DFT results

Task: estimate the r2SCAN+U+rVV10 result for MnH2I2 in #12.
Answer: conventional cell volume (Z = 2) 267.1 Å³

Task: estimate the r2SCAN+rVV10 result for Sc5YO9 in P3m1.
Answer: conventional cell volume 169.9 Å³ and number of atoms in the cell 15